crystal & space group & theory & remark & result \\
\hline
zinc tantalate (ZnTa2O6) & Imm2 & r2SCAN & doubtful & hole mass (harmonic mean over directions) 1.616 m_e \\
ordered Cd0.5Zn0.5Te & P-4m2 & r2SCAN and r2SCAN+rVV10 & signs depend on the cell's orientation & Pockels coefficient (r51) 4.66 pm/V; Pockels coefficient (r13) 4.38 pm/V \\